formula	symmetry	case	method	remark	result
Ba₂FeWO₆ double perovskite	No. 225	bismuth incorporated on the iron sublattice, 1-in-4 replacement	r2SCAN+rVV10	-	net spin magnetic moment per cell 11 μB; largest local spin magnetic moment μ_spin 3.584 μB
linzhiite (FeSi₂)	-	zirconium incorporated on the iron sublattice, 1-in-8 replacement	AM05	doubtful: the smearing may have much effect on the result	net spin magnetic moment per cell 0.000 μB; largest local spin magnetic moment μ_spin 0.001 μB
Pb4Hf3TiO12	Pm	Sb substituting for Pb (site 3 of 3), 1 in 8	BEEF-vdW	-	net spin magnetic moment per cell 1.001 μB; largest local spin magnetic moment μ_spin 0.765 μB
Bi₂InFeO₆	No. 146	neutral vacant bismuth site (site 1 of 2), supercell of 30 atoms	LAK	-	net spin magnetic moment per cell 12 μB; largest local spin magnetic moment μ_spin 4.098 μB
1T-HfSe₂	-	molybdenum incorporated on the hafnium sublattice, 1-in-9 replacement	EV93	doubtful: the moment doesn't fit the electron count, so bands are partly filled on this k-mesh	net spin magnetic moment per cell 0.507 μB; largest local spin magnetic moment μ_spin 0.509 μB
delafossite CuAlO₂	No. 166	rhenium incorporated on the copper sublattice, 1-in-16 replacement	optB88-vdW	-	net spin magnetic moment per cell 4 μB; largest local spin magnetic moment μ_spin 2.778 μB
AgCrTiS4	I212121	Sb substituting for Ti, 1 in 4	revTPSS	doubtful	net spin magnetic moment per cell 0.076 μB; largest local spin magnetic moment μ_spin 2.798 μB
Ga6P5Sb	P3m1	Sn substituting for Ga (site 2 of 6), 1 in 24	AM05	doubtful	net spin magnetic moment per cell 0.415 μB; largest local spin magnetic moment μ_spin 0.042 μB
Rb3KAg2Sb2	Pm	Ge substituting for Sb (site 2 of 2), 1 in 8	DFT (PBEsol)	-	net spin magnetic moment per cell 1 μB; largest local spin magnetic moment μ_spin 0.222 μB
NaSr₂TlCl₆	No. 146	silver incorporated on the strontium sublattice (site 2 of 2), 1-in-8 replacement	MVS	-	net spin magnetic moment per cell 0.997 μB; largest local spin magnetic moment μ_spin 0.269 μB
BaWO4	C2/c	As substituting for W, 1 in 4	MS0	-	net spin magnetic moment per cell 1 μB; largest local spin magnetic moment μ_spin 0.208 μB
NaLi₂AsO₄	No. 31	phosphorus incorporated on the oxygen sublattice (site 2 of 3), 1-in-16 replacement	DFT (PBEsol)	-	net spin magnetic moment per cell 1 μB; largest local spin magnetic moment μ_spin 0.397 μB
Ba2ZrGeO6	Fm-3m	neutral Cu interstitial, 40-atom cell	DFT (r2SCAN)	doubtful	net spin magnetic moment per cell 0.362 μB; largest local spin magnetic moment μ_spin 0.050 μB
Sr3TiFe2O9	P-3m1	neutral Sr vacancy (site 1 of 2), 45-atom cell	HSEsol	-	net spin magnetic moment per cell 22 μB; largest local spin magnetic moment μ_spin 3.410 μB
Ti₂Pt₂InBi	No. 43	gold incorporated on the platinum sublattice, 1-in-8 replacement	vdW-DF-cx	doubtful	net spin magnetic moment per cell 0.418 μB; largest local spin magnetic moment μ_spin 0.169 μB
Ga₂TaSbO₈	No. 65	germanium incorporated on the gallium sublattice, 1-in-8 replacement	DFT (r2SCAN)	doubtful: the moment doesn't fit the electron count, so bands are partly filled on this k-mesh	net spin magnetic moment per cell 0.554 μB; largest local spin magnetic moment μ_spin 0.077 μB
LiFePO₄	No. 63	gallium incorporated on the iron sublattice, 1-in-4 replacement	PBEsol+SOC	-	net spin magnetic moment per cell 11.02 μB; largest local spin magnetic moment μ_spin 3.455 μB; magnitude of the largest atomic orbital magnetic moment 0.088 μB
LiGaSi2O6	C2/c	Sb substituting for Si, 1 in 8	r2SCAN+D3(BJ)	-	net spin magnetic moment per cell 1 μB; largest local spin magnetic moment μ_spin 0.238 μB
RbFeSe₂	No. 15	arsenic incorporated on the selenium sublattice, 1-in-16 replacement	DFT (r2SCAN)	-	net spin magnetic moment per cell 1 μB; largest local spin magnetic moment μ_spin 3.428 μB
wolframite-type InVO₄	-	arsenic incorporated on the oxygen sublattice (2-fold site), 1-in-16 replacement	r2SCAN+rVV10	-	net spin magnetic moment per cell 1 μB; largest local spin magnetic moment μ_spin 0.803 μB
ordered Sc₀.₇₅Ga₀.₂₅N	No. 47	silicon incorporated on the nitrogen sublattice (site 4 of 5), 12.5% Si doping	PBEsol0	doubtful	net spin magnetic moment per cell 0.200 μB; largest local spin magnetic moment μ_spin 0.040 μB
NaSr₂RuO₆	No. 14	neutral vacant ruthenium site, supercell of 40 atoms	r2SCAN+rVV10	-	net spin magnetic moment per cell 4 μB; largest local spin magnetic moment μ_spin 0.819 μB
BaSr₂AlO₄F	No. 140	zinc incorporated on the aluminum sublattice, 1-in-4 replacement	MS0	-	net spin magnetic moment per cell 1.001 μB; largest local spin magnetic moment μ_spin 0.187 μB
La₂VIr₄Si₃	No. 115	germanium incorporated on the silicon sublattice (5-fold site), 1-in-9 replacement	hybrid DFT (HSE06)	doubtful	net spin magnetic moment per cell 4.715 μB
MgZn₃Sn₂O₈	No. 12	nitrogen incorporated on the oxygen sublattice (next to 1 Mg, 2 Sn and 1 Zn), 1-in-16 replacement	r2SCAN+D3(BJ)	-	net spin magnetic moment per cell 1 μB; largest local spin magnetic moment μ_spin 0.672 μB
Al6N5As	R3	Ge substituting for As, 1 in 4	r2SCAN+D3(BJ)	-	net spin magnetic moment per cell 1 μB; largest local spin magnetic moment μ_spin 0.218 μB
ordered Na₀.₈Li₀.₂I	No. 71	neutral vacant iodine site (site 1 of 3), supercell of 50 atoms	optB88-vdW	-	net spin magnetic moment per cell 1 μB; largest local spin magnetic moment μ_spin 0.154 μB
Cs₂ZnPo₂	No. 15	barium incorporated on the cesium sublattice, 1-in-12 replacement	DFT-LDA	doubtful	net spin magnetic moment per cell 0.015 μB; largest local spin magnetic moment μ_spin 0.003 μB
HfZrVS₆	No. 146	neutral vacant zirconium site, supercell of 36 atoms	HSE06+D3(BJ)	-	net spin magnetic moment per cell 0.000 μB; largest local spin magnetic moment μ_spin 0.002 μB
InNiF6	R-3	Cd substituting for In, 1 in 4	DFT (r2SCAN)	doubtful: the moment doesn't fit the electron count, so bands are partly filled on this k-mesh	net spin magnetic moment per cell 4.409 μB; largest local spin magnetic moment μ_spin 2.120 μB
L12 Fe₃Pt	-	ruthenium incorporated on the platinum sublattice, 1-in-8 replacement	BEEF-vdW	doubtful	net spin magnetic moment per cell 68.59 μB
MnSbS2Cl	Pnma	Te substituting for S (5-fold site), 1 in 16	r2SCAN+rVV10	not the ground state	net spin magnetic moment per cell 40 μB; largest local spin magnetic moment μ_spin 4.501 μB